Computed values

r2SCAN predicts that rock-salt cadmium telluride [Fm-3m, cubic] has a cell volume V of 225.3 Å³ and a number of atoms in the cell of 8.

r2SCAN gives CrInS2 [Cm, monoclinic] a unit cell volume (Z = 4) of 346.6 Å³ and a volume per atom of 21.66 Å³.

r2SCAN gives Sc4GePSe2 [P2/m, monoclinic] a unit cell volume (8 atoms) of 161.8 Å³ and a volume per atom of 20.22 Å³.

BLYP predicts that gold diantimonide [Fm-3m, cubic] has a conventional cell volume of 350.8 Å³, a number of formula units Z of 4 and a volume per atom of 29.23 Å³.

r2SCAN gives Co3InSe4 [C2] a cell volume V (32 atoms) of 729.9 Å³ and a volume per atom of 22.81 Å³.

PBEsol gives PdNi3Si4 [Pm] a cell volume of 100.2 Å³ and a number of atoms in the cell of 8.

PET-OMat-S (machine-learned potential) predicts that BiPbMg2Br3 [P4/mmm, tetragonal] has a unit cell volume (Z = 1) of 223.3 Å³.

r²SCAN+U+rVV10 predicts that CoOCl2 [Immm, orthorhombic] has a unit cell volume (8 atoms) of 139.8 Å³.